Tl2GeF6 (R3) | r2SCAN | low-frequency dielectric constant: 10.8
RbBe2F5 (C2) | r2SCAN | low-frequency dielectric constant: 4.5
Na2Ti6O13 (C2/m) | HSE06 | low-frequency dielectric constant: 37.2
LiSbS2 (Cmc21) | r2SCAN+rVV10 | low-frequency dielectric constant: 22.8